Simulation summary

Q: What does r2SCAN meta-GGA give for rhombohedral OP₃S₄Sc₈ (R3̄m, no. 166)?
A: The energy above the hull (EAH) is 89 meV/atom, the atomisation energy per atom is 5.62 eV/atom, the electronic DOS g(EF) is 0.38 per eV per atom, the γ_band is 14.2 mJ/(mol K²) and the density ρ is 3.57 g/cm3.

Task: estimate the r2SCAN meta-GGA result for tetragonal Au₂InTm₂ (P4/mbm, no. 127) (remark: 4f levels left out).
Answer: energy above the hull (EAH) 0.0 meV/atom, electronic DOS g(EF) 0.50 per eV per atom, γ_band 5.95 mJ/(mol K²), density ρ 12.58 g/cm3 and DFT+SOC formation energy -0.941 eV/atom

Q: What does r2SCAN meta-GGA give for tetragonal AsLa₂Rh₄Sn₃ (P4̄m2, no. 115)?
A: The energy above the hull (EAH) is 82 meV/atom, the atomisation energy per atom is 5.07 eV/atom, the electronic DOS g(EF) is 0.51 per eV per atom, the γ_band is 11.9 mJ/(mol K²), the density ρ is 8.79 g/cm3 and the DFT+SOC formation energy is -0.839 eV/atom.

Q: What does r2SCAN meta-GGA give for hexagonal MgNiY (P6̄2m, no. 189)?
A: The energy above the hull (EAH) is 33 meV/atom, the atomisation energy per atom is 3.75 eV/atom, the electronic DOS g(EF) is 0.91 per eV per atom, the γ_band is 6.39 mJ/(mol K²) and the density ρ is 4.75 g/cm3.

Q: What does r2SCAN meta-GGA give for hexagonal BNi₄Tm (P6/mmm, no. 191)?
A: The energy above the hull (EAH) is 0.0 meV/atom, the electronic DOS g(EF) is 0.38 per eV per atom, the γ_band is 5.34 mJ/(mol K²) and the density ρ is 9.66 g/cm3.

Q: What does r2SCAN meta-GGA give for rhombohedral Fe₉ScZr₂ (R3̄m, no. 166)?
A: The energy above the hull (EAH) is 40 meV/atom, the atomisation energy per atom is 4.90 eV/atom, the electronic DOS g(EF) is 0.50 per eV per atom, the γ_band is 14.3 mJ/(mol K²) and the density ρ is 7.06 g/cm3.

Q: What does r2SCAN meta-GGA give for orthorhombic Al₆NiRu₅ (Immm, no. 71)?
A: The energy above the hull (EAH) is 8 meV/atom, the atomisation energy per atom is 5.55 eV/atom, the electronic DOS g(EF) is 0.65 per eV per atom, the γ_band is 18.4 mJ/(mol K²) and the density ρ is 7.70 g/cm3.

Q: What does r2SCAN meta-GGA give for tetragonal CoZnZr₂ (P4/mmm, no. 123)?
A: The energy above the hull (EAH) is 18 meV/atom, the atomisation energy per atom is 4.70 eV/atom, the electronic DOS g(EF) is 0.50 per eV per atom, the γ_band is 4.72 mJ/(mol K²) and the density ρ is 7.29 g/cm3.

Task: estimate the r2SCAN meta-GGA result for MnPt5Bi (P4/mmm).
Answer: energy above the hull (EAH) 53 meV/atom, atomisation energy per atom 5.17 eV/atom, electronic DOS g(EF) 0.45 per eV per atom, γ_band 7.42 mJ/(mol K²), density ρ 16.76 g/cm3 and DFT+SOC formation energy -0.266 eV/atom

Task: estimate the r2SCAN meta-GGA result for monoclinic Ni₂Sn₄Sr₃ (C2/m, no. 12).
Answer: energy above the hull (EAH) 55 meV/atom, atomisation energy per atom 3.62 eV/atom, electronic DOS g(EF) 0.54 per eV per atom, γ_band 11.52 mJ/(mol K²), density ρ 5.96 g/cm3 and DFT+SOC formation energy -0.536 eV/atom

Q: What does r2SCAN meta-GGA give for rhombohedral Al₈Ca₃Sr (R3m, no. 160)?
A: The energy above the hull (EAH) is 11 meV/atom, the atomisation energy per atom is 3.40 eV/atom, the electronic DOS g(EF) is 0.43 per eV per atom, the γ_band is 12.1 mJ/(mol K²) and the density ρ is 2.69 g/cm3.

Q: What does r2SCAN meta-GGA give for Hf3CuBi (C2/m)?
A: The energy above the hull (EAH) is 92 meV/atom, the atomisation energy per atom is 5.18 eV/atom, the electronic DOS g(EF) is 0.75 per eV per atom, the γ_band is 8.85 mJ/(mol K²), the density ρ is 12.73 g/cm3 and the DFT+SOC formation energy is -0.115 eV/atom.

Task: estimate the r2SCAN meta-GGA result for orthorhombic Ag₃GaLa (Cmcm, no. 63).
Answer: energy above the hull (EAH) 81 meV/atom, atomisation energy per atom 3.36 eV/atom, electronic DOS g(EF) 0.50 per eV per atom, γ_band 5.95 mJ/(mol K²) and density ρ 8.12 g/cm3

Task: estimate the r2SCAN meta-GGA result for Zr2Nb3Ru (P63/mmc).
Answer: energy above the hull (EAH) 26 meV/atom, atomisation energy per atom 6.38 eV/atom, electronic DOS g(EF) 0.60 per eV per atom, γ_band 8.46 mJ/(mol K²) and density ρ 8.07 g/cm3

Task: estimate the r2SCAN meta-GGA result for tetragonal BaIn₂PtZn (P4/nmm, no. 129).
Answer: energy above the hull (EAH) 55 meV/atom, atomisation energy per atom 3.41 eV/atom, electronic DOS g(EF) 0.60 per eV per atom, γ_band 7.05 mJ/(mol K²), density ρ 8.32 g/cm3 and DFT+SOC formation energy -0.596 eV/atom

Task: estimate the r2SCAN meta-GGA result for orthorhombic Ge₂Pd₈Sn (Immm, no. 71).
Answer: energy above the hull (EAH) 38 meV/atom, atomisation energy per atom 4.44 eV/atom, electronic DOS g(EF) 0.28 per eV per atom, γ_band 7.2 mJ/(mol K²), density ρ 10.79 g/cm3 and DFT+SOC formation energy -0.449 eV/atom

Task: estimate the r2SCAN meta-GGA result for La4RhAg2In (R-3m).
Answer: energy above the hull (EAH) 16 meV/atom, atomisation energy per atom 4.16 eV/atom, electronic DOS g(EF) 0.60 per eV per atom, γ_band 11.28 mJ/(mol K²) and density ρ 7.58 g/cm3

Q: What does r2SCAN meta-GGA give for orthorhombic Cu₂FePd₆ (Fmmm, no. 69)?
A: The energy above the hull (EAH) is 0.0 meV/atom, the atomisation energy per atom is 4.26 eV/atom, the electronic DOS g(EF) is 0.43 per eV per atom, the γ_band is 9.18 mJ/(mol K²) and the density ρ is 10.87 g/cm3.

Task: estimate the r2SCAN meta-GGA result for tetragonal Ca₄In₁₆Ni₃ (P4/mmm, no. 123).
Answer: energy above the hull (EAH) 34 meV/atom, atomisation energy per atom 2.99 eV/atom, electronic DOS g(EF) 0.38 per eV per atom, γ_band 20.7 mJ/(mol K²) and density ρ 6.81 g/cm3

Q: What does r2SCAN meta-GGA give for tetragonal BNb₄Zn (P4/mcc, no. 124)?
A: The energy above the hull (EAH) is 51 meV/atom, the atomisation energy per atom is 5.87 eV/atom, the electronic DOS g(EF) is 0.71 per eV per atom, the γ_band is 10.08 mJ/(mol K²) and the density ρ is 8.12 g/cm3.

Task: estimate the r²SCAN+rVV10 result for NaAcCu2Sb2 (P-3m1).
Answer: energy above the hull (EAH) 26 meV/atom, atomisation energy per atom 3.76 eV/atom, electronic DOS g(EF) 0.10 per eV per atom, γ_band 1.44 mJ/(mol K²), density ρ 7.04 g/cm3 and DFT+SOC formation energy -0.623 eV/atom

Q: What does r2SCAN meta-GGA give for tetragonal Ni₄Sb₃SnSr₂ (P4̄m2, no. 115)?
A: The energy above the hull (EAH) is 23 meV/atom, the atomisation energy per atom is 3.86 eV/atom, the electronic DOS g(EF) is 0.54 per eV per atom, the γ_band is 12.7 mJ/(mol K²), the density ρ is 7.23 g/cm3 and the DFT+SOC formation energy is -0.550 eV/atom.

Task: estimate the r2SCAN meta-GGA result for orthorhombic Au₅IrSc₆ (Cmmm, no. 65).
Answer: energy above the hull (EAH) 19 meV/atom, atomisation energy per atom 4.92 eV/atom, electronic DOS g(EF) 0.58 per eV per atom, γ_band 16.6 mJ/(mol K²), density ρ 10.59 g/cm3 and DFT+SOC formation energy -0.913 eV/atom

Q: What does r2SCAN meta-GGA give for rhombohedral Al₃Dy₂Fe₁₄ (R3̄m, no. 166)?
A: The energy above the hull (EAH) is 86 meV/atom, the electronic DOS g(EF) is 0.85 per eV per atom, the γ_band is 38.0 mJ/(mol K²), the density ρ is 7.37 g/cm3 and the net moment of the non-4f electrons is 34.02 μB per formula unit.

Task: estimate the r2SCAN meta-GGA result for orthorhombic Cu₃Ni₁₃ (Amm2, no. 38).
Answer: energy above the hull (EAH) 39 meV/atom, atomisation energy per atom 4.47 eV/atom, electronic DOS g(EF) 1.20 per eV per atom, γ_band 45.4 mJ/(mol K²) and density ρ 9.28 g/cm3

Q: What does r2SCAN meta-GGA give for tetragonal MnNb₂Si₂ (P4/mbm, no. 127)?
A: The energy above the hull (EAH) is 12 meV/atom, the atomisation energy per atom is 5.70 eV/atom, the electronic DOS g(EF) is 0.38 per eV per atom, the γ_band is 4.50 mJ/(mol K²) and the density ρ is 6.58 g/cm3.

Q: What does r2SCAN meta-GGA give for Cu2AgSn4 (R-3m)?
A: The energy above the hull (EAH) is 68 meV/atom, the atomisation energy per atom is 3.32 eV/atom, the electronic DOS g(EF) is 0.36 per eV per atom, the γ_band is 5.95 mJ/(mol K²), the density ρ is 7.89 g/cm3 and the DFT+SOC formation energy is 0.070 eV/atom.

Task: estimate the r2SCAN meta-GGA result for cubic MoTiV₄ (F4̄3m, no. 216).
Answer: energy above the hull (EAH) 56 meV/atom, atomisation energy per atom 4.84 eV/atom, electronic DOS g(EF) 1.86 per eV per atom, γ_band 26.40 mJ/(mol K²) and density ρ 6.71 g/cm3

Task: estimate the r2SCAN meta-GGA result for tetragonal HfPd₉V₂ (P4/mmm, no. 123).
Answer: energy above the hull (EAH) 4 meV/atom, atomisation energy per atom 4.86 eV/atom, electronic DOS g(EF) 0.46 per eV per atom, γ_band 13.0 mJ/(mol K²), density ρ 11.4 g/cm3 and DFT+SOC formation energy -0.474 eV/atom

Task: estimate the r2SCAN meta-GGA result for cubic AgRh₂S₄ (Fd3̄m, no. 227).
Answer: energy above the hull (EAH) 17 meV/atom, atomisation energy per atom 4.15 eV/atom, electronic DOS g(EF) 0.87 per eV per atom, γ_band 14.35 mJ/(mol K²) and density ρ 5.72 g/cm3

Q: What does r2SCAN meta-GGA give for V3Fe3C (Fd-3m)?
A: The energy above the hull (EAH) is 98 meV/atom, the atomisation energy per atom is 5.30 eV/atom, the electronic DOS g(EF) is 0.72 per eV per atom, the γ_band is 11.97 mJ/(mol K²) and the density ρ is 6.90 g/cm3.

Task: estimate the r2SCAN meta-GGA result for monoclinic Al₅Cu₂ (C2/c, no. 15).
Answer: energy above the hull (EAH) 118 meV/atom, atomisation energy per atom 3.74 eV/atom, electronic DOS g(EF) 0.24 per eV per atom, γ_band 3.92 mJ/(mol K²) and density ρ 4.09 g/cm3